Computed values

Within r2SCAN meta-GGA, RhMg2Li3O6 (space group C2/m, #12) is found to have a magnetic moment of 0.00 μB per formula unit.
Within r2SCAN meta-GGA, NbNaN2 (space group R-3m, #166) is found to have a magnetic moment of 0.00 μB per formula unit.
Within r2SCAN+U+rVV10, MnCs4Cl6 (space group R-3c, #167) (remark: the magnetic order is undecided) is found to have a total spin moment per formula unit of 0.00 μB.
KMnF6 (space group R-3m) was studied in MS-PBEl (remark: another spin order may be lower), where its net moment equals 2.0 μB/formula unit.